r²SCANh, of the electrons alone, at long wavelengths run on monoclinic KHI2 in C2/m, monoclinic finished: birefringence magnitude = 0.468, optical refractive index = 1.716